First-principles data

## WMoO2S2 [Pmc2_1]
r2SCAN+rVV10 results
volume of the unit cell: 171.8 Å³
number of formula units Z: 2
volume per atom: 14.32 Å³

## Y5InSe4 [I4/m]
r2SCAN+rVV10 results
volume of the unit cell: 498.8 Å³
number of formula units Z: 2

## KNi4Al2As2 [P4/mmm]
r²SCAN results
volume of the unit cell: 146.6 Å³
number of atoms in the cell: 9

## LuTa2Ru3 [P4/mmm]
r²SCAN results
volume of the unit cell (Z = 1): 99.05 Å³
volume per atom: 16.51 Å³

## AgCu8Mg16In7Se32 [P1]
r2SCAN+rVV10 results
volume of the unit cell (Z = 1): 1606 Å³

## Rb2NpPuS4 [P2/m]
r2SCAN+rVV10 results
volume of the unit cell (Z = 1): 227.8 Å³

## wurtzite magnesium selenide [P6_3mc]
r²SCAN results
volume of the unit cell (Z = 2): 104.7 Å³

## Na2CrZr2S6 [C2/m]
r²SCAN results
volume of the unit cell: 459.8 Å³
number of atoms in the cell: 22
volume per atom: 20.90 Å³

## AgZnInSe3 [P1]
HISS results
volume of the unit cell (Z = 1): 156.2 Å³

## wurtzite MgO [P63mc]
SCAN results
volume of the unit cell: 46.55 Å³
number of formula units Z: 2

## Lu2SnS4 [Fd-3m]
r²SCAN results
volume of the unit cell: 1467 Å³
number of formula units Z: 8

## MnNpBr5 [C2/c]
r2SCAN+U results
volume of the unit cell: 1087 Å³
number of formula units Z: 4

## K3SnSb3 [Cm]
r2SCAN+rVV10 results
volume of the unit cell: 521.9 Å³
number of atoms in the cell: 14

## alpha-silver metavanadate
r2SCAN+rVV10 results
volume of the unit cell (Z = 8): 542.8 Å³
volume per atom: 13.57 Å³

## pyrite-type ruthenium disulphide [Pa-3]
PBE+D3 results
volume of the unit cell (Z = 4): 175.3 Å³
volume per atom: 14.61 Å³

## Li3NbO4 [C2/m]
GGA-PBEsol results
volume of the unit cell (16 atoms): 147.3 Å³